First-principles data

r2SCAN with spin–orbit coupling run on Ag2CdSnS4 [Pm] (remark: The undoped crystal's own electrons and holes change the coefficient by 10 μV/K or more up to 10²⁰ per cm³ at 300 K, up to 10²⁰ at 600 K and up to 10²⁰ at 900 K, and the second set's often at heavier doping and lower temperature too. Those values, of which some even have their sign reversed, hang on the gap, and on giving electrons and holes the same relaxation time. r2SCAN can close a real gap. HSE06 gives these bands a gap of 0.41 eV) finished: intrinsic S at T = 300 K along the principal axis with the smallest σ = -68 μV K⁻¹, intrinsic S at T = 600 K along the principal axis with the smallest σ = -70 μV K⁻¹, intrinsic S at T = 900 K along the principal axis with the smallest σ = -55 μV K⁻¹
HSE06 with spin–orbit coupling run on rhombohedral PtS₂ (platinum disulfide) [R3̄m] finished: undoped Seebeck coefficient at 900 K = -447 μV K⁻¹
HSE06 with spin–orbit coupling run on Sn4TeS3 [Pm] finished: intrinsic Seebeck coefficient along the direction of highest electrical conductivity at 600 K = 488 μV K⁻¹, intrinsic Seebeck coefficient along the direction of highest electrical conductivity at 900 K = 333 μV K⁻¹, undoped Seebeck coefficient along the second-best conducting direction at 600 K = -195 μV K⁻¹, undoped Seebeck coefficient along the second-best conducting direction at 900 K = -133 μV K⁻¹, intrinsic S at T = 600 K along the principal axis with the smallest σ = -708 μV K⁻¹, intrinsic S at T = 900 K along the principal axis with the smallest σ = -588 μV K⁻¹
HSE06 with spin–orbit coupling run on orthorhombic barium zinc arsenide Ba₂ZnAs₂ [Ibam] finished: undoped thermopower at 600 K with ∇T along a = -72 μV K⁻¹, undoped thermopower at 900 K with ∇T along a = -56 μV K⁻¹, intrinsic Seebeck coefficient along the b axis at 600 K = -613 μV K⁻¹, intrinsic Seebeck coefficient along the b axis at 900 K = -521 μV K⁻¹, Seebeck coefficient along c at zero doping and T = 600 K = 254 μV K⁻¹, Seebeck coefficient along c at zero doping and T = 900 K = 274 μV K⁻¹
HSE06 with spin–orbit coupling run on CsAg3Se2 [C2/m] finished: intrinsic Seebeck coefficient along the direction of highest electrical conductivity at 900 K = 31 μV K⁻¹, undoped Seebeck coefficient along the second-best conducting direction at 600 K = -800 μV K⁻¹, undoped Seebeck coefficient along the second-best conducting direction at 900 K = -574 μV K⁻¹, intrinsic S at T = 600 K along the principal axis with the smallest σ = -686 μV K⁻¹, intrinsic S at T = 900 K along the principal axis with the smallest σ = -449 μV K⁻¹
r2SCAN with spin–orbit coupling run on tetragonal calcium lanthanum telluride CaLa₂Te₄ [I4̄2d] finished: undoped thermopower at 600 K with ∇T along a = 524 μV K⁻¹, undoped thermopower at 900 K with ∇T along a = 345 μV K⁻¹, Seebeck coefficient along c at zero doping and T = 600 K = -775 μV K⁻¹, Seebeck coefficient along c at zero doping and T = 900 K = -428 μV K⁻¹
HSE06 with spin–orbit coupling run on beta-tungsten diphosphide finished: undoped thermopower at 300 K with ∇T along a = 3 μV K⁻¹, undoped thermopower at 600 K with ∇T along a = 3 μV K⁻¹, undoped thermopower at 900 K with ∇T along a = 1 μV K⁻¹, intrinsic Seebeck coefficient along the b axis at 300 K = -13 μV K⁻¹, intrinsic Seebeck coefficient along the b axis at 600 K = -23 μV K⁻¹, intrinsic Seebeck coefficient along the b axis at 900 K = -30 μV K⁻¹
r2SCAN with spin–orbit coupling run on PtSe [P42/mmc] (remark: The undoped crystal's own electrons and holes change the coefficient by 10 μV/K or more up to 10¹⁸ per cm³ at 300 K, up to 10¹⁹ at 600 K and up to 10²⁰ at 900 K, and the second set's often at heavier doping and lower temperature too. Those values hang on the gap, and on giving electrons and holes the same relaxation time. r2SCAN usually makes a gap too narrow. HSE06 gives these bands a gap of 1.07 eV) finished: undoped thermopower at 300 K with ∇T along a = -26 μV K⁻¹, undoped thermopower at 600 K with ∇T along a = 13 μV K⁻¹, undoped thermopower at 900 K with ∇T along a = 12 μV K⁻¹, Seebeck coefficient along c at zero doping and T = 300 K = 240 μV K⁻¹, Seebeck coefficient along c at zero doping and T = 600 K = 108 μV K⁻¹, Seebeck coefficient along c at zero doping and T = 900 K = 48 μV K⁻¹
HSE06 with spin–orbit coupling run on Sc2Se3 [R-3] finished: undoped Seebeck coefficient at 900 K = 386 μV K⁻¹
r2SCAN with spin–orbit coupling run on cubic TbN (terbium nitride) [Fm3̄m] (remark: The undoped crystal's own electrons and holes change the coefficient by 10 μV/K or more up to 10¹⁹ per cm³ at 600 K and up to 10²⁰ at 900 K, and the second set's often at heavier doping and lower temperature too. Those values, of which some even have their sign reversed, hang on the gap, and on giving electrons and holes the same relaxation time. r2SCAN usually makes a gap too narrow. In the DFT code and without spin-orbit coupling, HSE06 gives these bands a gap of 0.79 eV) finished: undoped Seebeck coefficient at 300 K = -314 μV K⁻¹, undoped Seebeck coefficient at 600 K = -180 μV K⁻¹, undoped Seebeck coefficient at 900 K = -118 μV K⁻¹
HSE06 with spin–orbit coupling run on orthorhombic intermetallic Rb₂LiAlBi₂ [Ibam] finished: undoped Seebeck coefficient at 300 K = -502 μV K⁻¹, undoped Seebeck coefficient at 600 K = -208 μV K⁻¹, undoped Seebeck coefficient at 900 K = -68 μV K⁻¹
r2SCAN with spin–orbit coupling run on orthorhombic intermetallic CaBi₂ [Cmcm] (remark: The undoped crystal's own electrons and holes change the coefficient by 10 μV/K or more up to 10²¹ per cm³ at 300 K, up to 10²¹ at 600 K and up to 10²¹ at 900 K, and the second set's often at heavier doping and lower temperature too. Those values, of which some even have their sign reversed, hang on the overlap, and on giving electrons and holes the same relaxation time. r2SCAN can close a real gap) finished: undoped Seebeck coefficient at 300 K = -20 μV K⁻¹, undoped Seebeck coefficient at 600 K = -32 μV K⁻¹, undoped Seebeck coefficient at 900 K = -36 μV K⁻¹
r2SCAN with spin–orbit coupling run on BiCuOSe [P4/nmm] (remark: The undoped crystal's own electrons and holes change the coefficient by 10 μV/K or more up to 10¹⁸ per cm³ at 300 K, up to 10²⁰ at 600 K and up to 10²⁰ at 900 K, and the second set's often at heavier doping and lower temperature too. Those values, of which some even have their sign reversed, hang on the gap, and on giving electrons and holes the same relaxation time. r2SCAN usually makes a gap too narrow. HSE06 gives these bands a gap of 0.72 eV) finished: undoped thermopower at 300 K with ∇T along a = -173 μV K⁻¹, undoped thermopower at 600 K with ∇T along a = -124 μV K⁻¹, undoped thermopower at 900 K with ∇T along a = -119 μV K⁻¹, Seebeck coefficient along c at zero doping and T = 300 K = -171 μV K⁻¹, Seebeck coefficient along c at zero doping and T = 600 K = -42 μV K⁻¹
HSE06 with spin–orbit coupling run on Zn2SnTe4 [P-42m] finished: undoped Seebeck coefficient at 300 K = -157 μV K⁻¹, undoped Seebeck coefficient at 600 K = -130 μV K⁻¹, undoped Seebeck coefficient at 900 K = -105 μV K⁻¹
HSE06 with spin–orbit coupling run on orthorhombic bismuth magnesium oxide BiMgO₃ [Pnma] finished: Seebeck coefficient along c at zero doping and T = 300 K = 22 μV K⁻¹, Seebeck coefficient along c at zero doping and T = 600 K = -36 μV K⁻¹, Seebeck coefficient along c at zero doping and T = 900 K = -63 μV K⁻¹
r2SCAN with spin–orbit coupling run on hexagonal intermetallic SmAuSn [P6₃mc] (remark: The undoped crystal's own electrons and holes change the coefficient by 10 μV/K or more up to 10²⁰ per cm³ at 300 K, up to 10²⁰ at 600 K and up to 10²⁰ at 900 K, and the second set's often at heavier doping and lower temperature too. Those values, of which some even have their sign reversed, hang on the overlap, and on giving electrons and holes the same relaxation time. r2SCAN can close a real gap. In the DFT code and without spin-orbit coupling, HSE06 gives these bands no gap) finished: undoped Seebeck coefficient at 300 K = -21 μV K⁻¹, undoped Seebeck coefficient at 600 K = -19 μV K⁻¹, undoped Seebeck coefficient at 900 K = -17 μV K⁻¹